DFT results

Ca2CmTaO6 [Pc] / r2SCAN shifted to the HSE06 gap / onset of direct absorption at 1 per μm: 5.73 eV / calculated onset above band gap: 0.32 eV / onset of direct absorption at 10 per μm: 5.81 eV / direct absorption at 589 nm: 0.00 per μm / efficiency of an ideal solar cell 0.5 μm thick by direct absorption: 0.0 %